Simulation summary

Calculations on As1 Be1 P1 Si1 in No. 24 with r2SCAN with HSE06 band edges yield a p-type pinning energy E_pin(p) − E_VBM of -0.20 eV and an n-type doping limit (E_CBM − E_F) of -0.18 eV.
With r2SCAN with HSE06 band edges, we obtain for lead(II) zirconate (PbZrO₃) in No. 55 a p-type pinning energy E_pin(p) − E_VBM of 0.75 eV.